SrAlIrO<sub>6</sub> (P312)
functional: r2SCAN
magnitude of m<sub>s</sub>(Ir) with SOC: 0.62 μ_B

MnRhPtZn (F-43m)
functional: r2SCAN
magnitude of m<sub>s</sub>(Mn) with SOC: 3.92 μ_B

Tl<sub>2</sub>NiCl<sub>8</sub> (C2/m)
functional: r2SCAN+U+rVV10
magnitude of m<sub>s</sub>(Ni) with SOC: 1.67 μ_B

Ba2Eu2BiSbO (I4mm)
functional: r2SCAN+rVV10
magnitude of m<sub>s</sub>(Eu) with SOC: 6.65 μ_B
total spin moment (SOC included): 13.94 μB per formula unit

Co<sub>2</sub>Ni<sub>5</sub>Pt<sub>5</sub> (C2/m)
functional: r2SCAN
magnitude of m<sub>s</sub>(Co) with SOC: 2.16 μ_B
magnitude of m<sub>s</sub>(Ni) with SOC: 0.87 μ_B
magnitude of m<sub>s</sub>(Pt) with SOC: 0.37 μ_B
total spin moment (SOC included): 9.85 μB per formula unit

NbNi5Pt6 (Cmmm)
functional: r2SCAN
magnitude of m<sub>s</sub>(Pt) with SOC: 0.18 μ_B
total spin moment (SOC included): 4.44 μB per formula unit

Mn<sub>6</sub>FeSnN<sub>2</sub> (P4/mmm)
functional: r2SCAN
magnitude of m<sub>s</sub>(Fe) with SOC: 3.02 μ_B
total spin moment (SOC included): 17.23 μB per formula unit

Zr<sub>5</sub>Fe<sub>4</sub>Au (P4/mmm)
functional: r2SCAN
magnitude of m<sub>s</sub>(Fe) with SOC: 1.98 μ_B

BiMnIrO<sub>6</sub> (P4<sub>2</sub>nm)
functional: r2SCAN+U
magnitude of m<sub>s</sub>(Mn) with SOC: 3.62 μ_B
magnitude of m<sub>s</sub>(Ir) with SOC: 0.51 μ_B

PuMg<sub>3</sub>Rh<sub>4</sub> (P4/mmm)
functional: r2SCAN
magnitude of m<sub>s</sub>(Pu) with SOC: 3.80 μ_B
total spin moment (SOC included): 3.86 μB per formula unit

RbTlWCl<sub>6</sub> (P-31c)
functional: r2SCAN+U+rVV10
magnitude of m<sub>s</sub>(W) with SOC: 1.22 μ_B

BaAg2OsBr8 (P-1)
functional: r2SCAN+rVV10
magnitude of m<sub>s</sub>(Os) with SOC: 1.00 μ_B

Ca2ZnOsO6 (P21/c)
functional: r2SCAN
magnitude of m<sub>s</sub>(Os) with SOC: 0.85 μ_B
total spin moment (SOC included): 1.91 μB per formula unit

Pb<sub>2</sub>InNpBr<sub>8</sub> (P2/m)
functional: r2SCAN+U
magnitude of m<sub>s</sub>(Np) with SOC: 3.65 μ_B
total spin moment (SOC included): 3.88 μB per formula unit

NiPt<sub>3</sub>B (R-3m)
functional: r2SCAN
magnitude of m<sub>s</sub>(Ni) with SOC: 1.14 μ_B

Ba<sub>2</sub>NpN<sub>3</sub> (Cmme)
functional: r2SCAN
magnitude of m<sub>s</sub>(Np) with SOC: 1.26 μ_B